DD-r2SCANH with spin-orbit coupling gives Cs2RbYBr6 (Fm-3m) a theoretical band gap of 7.13 eV. HSE06 predicts that AlNi5Se8 (F-43m) has a theoretical band gap of 0.00 eV. HSE06 gives Y2Pd2O5 (P42/m) a theoretical band gap of 2.99 eV. HSE06 predicts that BiFe6O26P6 (Pm) has a theoretical band gap of 0.00 eV. HSE06 gives V5In (Cmmm) (on the lattice of V5Al) a theoretical band gap of 0.00 eV. GW (G₀W₀@PBEsol) gives pyrophyllite dehydroxylate (Al2Si4O11) (biaxial ε∥ = +1.5%, (001) plane) a theoretical band gap of 7.13 eV. LDA gives Co3NiHf8 (P4/mmm) a theoretical band gap of 0.00 eV. PBEsol+D3(BJ) gives C5H14ClN3 (P21/c) (P = 4 GPa) a theoretical band gap of 4.32 eV. HSE06 predicts that Bi2CeCs3Se6 (C2/m) has a theoretical band gap of 2.58 eV. HSE06 predicts that NiZnP4O12 (C2/c) has a theoretical band gap of 6.14 eV. HSE06 gives Mg2GeSiN4 (I-42m) a theoretical band gap of 3.59 eV. r2SCAN gives CaPt2Ga2 (I4/mmm) a theoretical band gap of 0.00 eV.